DFT results

At the DFT-LDA level, 1T-HfSe2 [P-3m1] shows a unit cell volume (Z = 1) of 69.50 Å³.
According to GFN1-xTB (tight binding), NiAs-type aluminum arsenide (remark: doubtful: it relaxed to a cell whose proportions differ from the given one's by over 8%) has a unit cell volume (4 atoms) of 66.95 Å³.
According to CHGNet 0.3.0+D3(BJ) (machine-learned potential), tungstic oxide (WO3) [Cmcm, orthorhombic] has a unit cell volume of 257.3 Å³ and a number of formula units Z of 4.
At the PET-MAD-S 1.6 (machine-learned potential) level, WZ gallium(III) arsenide shows a unit cell volume of 91.35 Å³ and a number of atoms in the cell of 4.
According to r2SCAN meta-GGA, Pb8Bi4IBr3 [R-3m, rhombohedral] has a unit cell volume (hexagonal axes) of 1714 Å³ and a number of formula units Z of 3.
At the HSEsol level, CdSc2O4 [Pnma, orthorhombic] shows a unit cell volume of 317.8 Å³, a number of atoms in the cell of 28 and a volume per atom of 11.35 Å³.
At the r2SCAN meta-GGA level, cobalt(II) pyrophosphate (Co2P2O7) [C2/m, monoclinic] (remark: doubtful) shows a unit cell volume of 234.2 Å³ and a number of atoms in the cell of 22.
At the AM05 level, CsTa3O6(SeO3)2 [P-3m1] shows a unit cell volume (18 atoms) of 291.2 Å³ and a volume per atom of 16.18 Å³.